Crystal, Symmetry, System, Functional, Result
In6GaBi2, "C2/m, no. 12", "(100)-oriented surface, 9.2 Å slab", HISS, DOS within ~0.2 eV of EF 0.425 states/eV per atom
IrAl8, "I4/mmm, no. 139", at p = 20 GPa, DFT-HSE06, DOS within ~0.2 eV of EF 0.345 states/eV per atom
α-MoB, -, shear strain of +2.25% between the [110] and [001] directions, r²SCAN+SOC, DOS within ~0.2 eV of EF 0.322 states/eV per atom; strain energy 3.680 meV per atom; shear stress 5.084 GPa
Se, "C2/m, no. 12", at p = 2 GPa, rVV10, DOS within ~0.2 eV of EF 0.576 states/eV per atom; mean magnitude of the group velocity on the Fermi surface 6.339 10⁵ m/s
TiNiSi4, "R-3m, no. 166", -, MS0, DOS within ~0.2 eV of EF 0.324 states/eV per atom
Al4N2PAs, "I-42m, no. 121", -, DFT-r2SCAN, DOS within ~0.2 eV of EF 0.122 states/eV per atom
Sn3Ge3Pb2, "R3m, no. 160", -, DFT (LDA), DOS within ~0.2 eV of EF 0.144 states/eV per atom
BaAu2GaAl, "I-4m2, no. 119", -, SG4, DOS within ~0.2 eV of EF 0.563 states/eV per atom